Task: estimate the r2SCAN+U result for Mn5V4O12 [C2/c, #15].
Answer: unit cell volume (Z = 4) 946.7 Å³ and volume per atom 11.27 Å³

Task: estimate the r2SCAN meta-GGA result for Mg3RuO6 [R3, #146].
Answer: unit cell volume (hexagonal axes) 309.9 Å³, number of formula units Z 3 and volume per atom 10.33 Å³